DFT results

Within HSE06 with spin–orbit coupling, conduction-band electrons in AlGeS (space group R-3m) is found to have a maximum power factor per unit relaxation time (PF/τ) at 300 K of 15 ×10¹⁰ W/(m K² s), a maximum power factor per unit relaxation time (PF/τ) at 600 K of 41 ×10¹⁰ W/(m K² s) and a maximum power factor per unit relaxation time (PF/τ) at 900 K of 79 ×10¹⁰ W/(m K² s). Within HSE06 with spin–orbit coupling, holes in CsSnF3 (cesium tin fluoride) (space group Pnma) is found to have a maximum power factor per unit relaxation time (PF/τ) at 300 K of 10 ×10¹⁰ W/(m K² s), a maximum power factor per unit relaxation time (PF/τ) at 600 K of 21 ×10¹⁰ W/(m K² s) and a maximum power factor per unit relaxation time (PF/τ) at 900 K of 31 ×10¹⁰ W/(m K² s). Conduction-band electrons in Al2GeN4Zn (space group I-42m) was studied in HSE06 with spin–orbit coupling, where its maximum power factor per unit relaxation time (PF/τ) at 300 K equals 2.2 ×10¹⁰ W/(m K² s), its maximum power factor per unit relaxation time (PF/τ) at 600 K equals 9.2 ×10¹⁰ W/(m K² s) and its maximum power factor per unit relaxation time (PF/τ) at 900 K equals 23 ×10¹⁰ W/(m K² s). Within HSE06 with spin–orbit coupling, conduction-band electrons in Al2Te5 (space group I4/m) is found to have a maximum power factor per unit relaxation time (PF/τ) at 300 K of 15 ×10¹⁰ W/(m K² s), a maximum power factor per unit relaxation time (PF/τ) at 600 K of 40 ×10¹⁰ W/(m K² s) and a maximum power factor per unit relaxation time (PF/τ) at 900 K of 60 ×10¹⁰ W/(m K² s).